Computed values

Formula  Symmetry  Functional  Result
intermetallic K4AgAlSn2  C2/m, no. 12  DFT-PBEsol  cell volume 549.6 Å³; number of formula units Z 2
Sc6As3Sb2Bi  C2/m, no. 12  SevenNet-0 (machine-learned potential)  cell volume (Z = 2) 559.8 Å³; volume per atom 23.33 Å³
BAl3Sb2As2  Amm2, no. 38  DFT-PBEsol  cell volume (Z = 2) 371.9 Å³
lithium molybdenum oxide Li47MoO24  Pm, no. 6  DFT-r2SCAN  cell volume (Z = 1) 575.3 Å³
HfW2O8  P-3m1  r2SCAN+D3(BJ)  cell volume 174.0 Å³; number of atoms in the cell 11
barium magnesium germanide Ba2Mg3Ge  R-3m, no. 166  DFT-r2SCAN  cell volume (hexagonal axes) 541.2 Å³; number of atoms in the cell 18; volume per atom 30.07 Å³
Ca2LaGeN  P4/mmm, no. 123  DFT-r2SCAN  cell volume 115.6 Å³; number of atoms in the cell 5; volume per atom 23.12 Å³
carbon  R-3m, no. 166  vdW-DF3-opt1  cell volume (hexagonal axes, 12 atoms) 106.5 Å³
gallium(II) oxide  Imm2, no. 44  DFT-r2SCAN  cell volume (Z = 4) 122.6 Å³; volume per atom 15.33 Å³
LaRu3Si2  P6/mmm  DFT-PBEsol  cell volume 98.22 Å³; number of atoms in the cell 6
ordered InSe0.5S0.5  P63mc, no. 186  HSE06+D3  cell volume (16 atoms) 457.4 Å³
cesium sodium niobium selenide Cs2NaNbSe4  I-42m, no. 121  DFT-r2SCAN  cell volume 569.1 Å³; number of formula units Z 2
In2GaAl2P3Sb2  Cm, no. 8  r2SCAN+D3(BJ)  cell volume (20 atoms) 505.9 Å³; volume per atom 25.29 Å³
AsCl2Br  P1  DFT (LDA)  cell volume 108.0 Å³; number of formula units Z 1; volume per atom 27.01 Å³
HfTiSe2Te2  Pm  r2SCAN+D3(BJ)  cell volume 157.4 Å³; number of formula units Z 1
elemental tin  Pm-3n, no. 223  DFT-PBEsol  cell volume 214.7 Å³; number of atoms in the cell 8